Simulation summary

| Compound | Space group | Method | Result |
|---|---|---|---|
| Li3MgMo2Pd18 | I4mm | r2SCAN | volume of the unit cell (48 atoms) 704.9 Å³; volume per atom 14.69 Å³ |
| Ag2BiGaO4 | P-3m1 | PBEsol | volume of the unit cell 116.6 Å³; number of formula units Z 1 |
| La3Ir2Ga4 | C2/m | r2SCAN | volume of the unit cell 406.6 Å³; number of formula units Z 2 |
| Sc3Co3Zn8 | Immm | r2SCAN | volume of the unit cell 425.0 Å³; number of formula units Z 2 |
| greenockite (CdS) | - | HSE06 | volume of the unit cell 102.3 Å³; number of formula units Z 2 |
| Na2Si2S5 | Cmcm | r2SCAN+rVV10 | volume of the unit cell 1640 Å³; number of atoms in the cell 72 |
| Ba2BiNbO6 | C2/m | LDA | volume of the unit cell (Z = 2) 306.1 Å³ |
| tetragonal BaO2 | - | r2SCAN | volume of the unit cell 99.56 Å³; number of atoms in the cell 6; volume per atom 16.59 Å³ |
| BeZnSeTe | R3m | PBEsol | volume of the unit cell (hexagonal axes, Z = 3) 268.9 Å³; volume per atom 22.41 Å³ |
| YCo4Cu | P-3m1 | r2SCAN | volume of the unit cell (12 atoms) 165.7 Å³ |
| DyMn4O8 | Cm | r2SCAN | volume of the unit cell (26 atoms) 292.5 Å³; volume per atom 11.25 Å³ |
| VO | P63/mmc | r2SCAN+U | volume of the unit cell 121.6 Å³; number of formula units Z 6 |
| K4LiCuAsP | Cm | HSE06 | volume of the unit cell 455.2 Å³; number of atoms in the cell 16 |
| BaZrO2 | P42/mmc | r2SCAN | volume of the unit cell (Z = 2) 148.1 Å³ |
| Na4MgHgF8 | P2/m | r2SCAN+rVV10 | volume of the unit cell (14 atoms) 176.5 Å³ |
| Tl2Ga2S3Te | P3m1 | LDA | volume of the unit cell 202.9 Å³; number of formula units Z 1; volume per atom 25.37 Å³ |